DFT results

intermetallic YFeSn₂ (P1̄) by r2SCAN => Fe–Sn nearest-neighbor distance 2.51 angstrom, Y–Fe nearest-neighbor distance 3.04 angstrom
sodium silver uranium sulfide NaAg₂US₄ (I4̄m2) by r2SCAN => U–S nearest-neighbor distance 2.55 angstrom, Ag–S nearest-neighbor distance 2.71 angstrom, Na–S nearest-neighbor distance 2.72 angstrom
intermetallic CaMg₆Cu₆ (Immm) by r2SCAN => NN Cu–Cu separation 2.59 angstrom, Mg–Cu nearest-neighbor distance 2.68 angstrom, Ca–Mg nearest-neighbor distance 3.08 angstrom
nickel iron selenide Ni₃FeSe₄ (P4̄3m) by r2SCAN => Ni–Se nearest-neighbor distance 2.33 angstrom, Fe–Se nearest-neighbor distance 2.35 angstrom
intermetallic AgZn₄Ga (F4̄3m) by r2SCAN => NN Zn–Zn separation 2.54 angstrom, Ag–Zn nearest-neighbor distance 2.98 angstrom, Zn–Ga nearest-neighbor distance 2.98 angstrom
C18H15Cl3CoN2 (P-1) by r²SCAN+rVV10 => N–H nearest-neighbor distance 1.02 angstrom, H–C nearest-neighbor distance 1.08 angstrom, N–C nearest-neighbor distance 1.33 angstrom, NN C–C separation 1.37 angstrom, N–Co nearest-neighbor distance 2.02 angstrom, Co–Cl nearest-neighbor distance 2.23 angstrom
zinc iron tin oxide ZnFeSnO₄ (Imma) by r2SCAN => Zn–O nearest-neighbor distance 1.99 angstrom, Sn–O nearest-neighbor distance 2.05 angstrom, Fe–O nearest-neighbor distance 2.10 angstrom
intermetallic YMg₅Ni₂ (Immm) by r2SCAN => Mg–Ni nearest-neighbor distance 2.61 angstrom, Y–Ni nearest-neighbor distance 2.97 angstrom
La₄C₂F₅ (Immm) by r2SCAN => NN C–C separation 1.43 angstrom, La–C nearest-neighbor distance 2.26 angstrom, La–F nearest-neighbor distance 2.53 angstrom
europium manganese cobalt germanide EuMnCoGe₂ (I4̄m2) by r2SCAN => Co–Ge nearest-neighbor distance 2.45 angstrom, Mn–Ge nearest-neighbor distance 2.45 angstrom, Eu–Ge nearest-neighbor distance 3.21 angstrom
cubic KYb₃F₁₀ by r2SCAN => Yb–F nearest-neighbor distance 2.17 angstrom, K–F nearest-neighbor distance 2.72 angstrom
rubidium manganese zirconium sulfide Rb₂MnZrS₄ (Fddd) by r²SCAN+rVV10 => Zr–S nearest-neighbor distance 2.40 angstrom, Mn–S nearest-neighbor distance 2.41 angstrom, Rb–S nearest-neighbor distance 3.58 angstrom
weberite Na₂MgScF₇ by r2SCAN => Mg–F nearest-neighbor distance 1.91 angstrom, Sc–F nearest-neighbor distance 2.01 angstrom, Na–F nearest-neighbor distance 2.22 angstrom
lithium manganese iodide Li₂MnI₅ (Cm) by r²SCAN+U+rVV10 => Mn–I nearest-neighbor distance 2.71 angstrom, Li–I nearest-neighbor distance 2.82 angstrom
N2O4 (P-1) by r²SCAN+rVV10 => N–O nearest-neighbor distance 1.19 angstrom
CuAgAu2 (P4/mmm) by r2SCAN => Cu–Au nearest-neighbor distance 2.68 angstrom, NN Ag–Ag separation 2.89 angstrom